Calculated properties

Tl5BiSe4 (C2/m) by r2SCAN+rVV10 shifted to the HSE06 gap => zero-frequency electronic refractive index 3.74, electronic contribution to the dielectric constant 14.0, real part of the complex refractive index at 589 nm 4.93, Δn (long-wavelength limit) 0.033, optical birefringence at 589 nm 0.363, energy at which direct absorption first reaches 1 per micrometre 1.03 eV
PtCu6Zn (P-6m2), Ag replacing Cu (site 1 of 2), 1 in 18 by r2SCAN+SOC => near-Fermi-level density of states (DOS, window half-width ≈ 0.4 eV) 0.335 states/eV per atom
TiRh6Ge (P4/mmm) by DFT (r2SCAN) => Ti 3d orbital occupancy per atom 2.7, occupied Ti 3d band center relative to the Fermi level -2.41 eV, Rh 4d orbital occupancy per atom 8.2, occupied Rh 4d band center relative to the Fermi level -2.81 eV, Ge 4s orbital occupancy per atom 1.5, occupied Ge 4s band center relative to the Fermi level -9.11 eV
CsAgH2 (I-42d) by DFT (r2SCAN) => electron band mass 0.26 m_e
PdAg (P-6m2) by DFT (r2SCAN) => free-carrier plasma frequency 6.43 eV, root-mean-square Fermi velocity 6.99 ×10⁵ m/s, ρλ 9.32 ×10⁻¹⁶ Ω m², ħω_p,min 6.05 eV, largest principal plasma frequency 6.61 eV, ρλ product along the best axis 8.09 ×10⁻¹⁶ Ω m²
zinc-blende FeN by PBEsol+DMFT => calculated energy band gap 0.00 eV
Pd7As2Se2 (C2/m) by DFT (r2SCAN) => perceptual lightness L* 77, redness (a*) 2, b* coordinate in CIELAB colour space 4, CIELAB chroma C* 5
SnS1.889Te0.111 (P-3m1), random alloy by hybrid DFT (HSE06) => calculated energy band gap 1.70 eV